Cs2LiFeCl6 (Fm-3m) was studied in r²SCAN+rVV10, where its ΔEf equals -1.90 eV per atom.

BeTiN2 (I-42d) was studied in r²SCANh, where its ΔEf equals -1.38 eV per atom.

CuMn2O4 (Imma) was studied in r²SCAN+U, where its ΔEf equals -1.65 eV per atom.

Within r2SCAN, KSeO2F (Pc) is found to have a ΔEf of -1.63 eV per atom.

InGa2PBi2 (I-4m2) was studied in LDA, where its ΔEf equals -0.01 eV per atom.

NaAsTeO6 (P312) was studied in r²SCAN+rVV10, where its ΔEf equals -1.44 eV per atom.

YPd3S4 (Pm-3n) (no spin) was studied in r2SCAN, where its ΔEf equals -1.05 eV per atom.

Within r²SCAN+rVV10, Pb2BI7 (P1) is found to have a ΔEf of -0.43 eV per atom.

BaTeO3 (C2/c) was studied in r2SCAN, where its ΔEf equals -2.09 eV per atom.

BiTaO4 (C2/c) was studied in r2SCAN, where its ΔEf equals -2.39 eV per atom.

Li9Cu5Si5 (I-4) was studied in r2SCAN, where its ΔEf equals -0.24 eV per atom.

Within PBE, CaHo2S4 (I-42d) (no spin) is found to have a ΔEf of -2.08 eV per atom.

SrBiCrTcO6 (R3) was studied in r²SCAN+U, where its ΔEf equals -2.17 eV per atom.

Within r²SCAN+rVV10, Sc3Cu3Sb4 (I-43d) is found to have a ΔEf of -0.64 eV per atom.

Fr2NaAlI6 (Fm-3m) was studied in r²SCAN+rVV10, where its ΔEf equals -1.28 eV per atom.

Within rev-vdW-DF2, TlSO3F (P-1) is found to have a ΔEf of -1.50 eV per atom.